GaIn2N3 [I4/mmm, no. 139] by DFT-PBEsol → calculated smallest direct gap 1.052 eV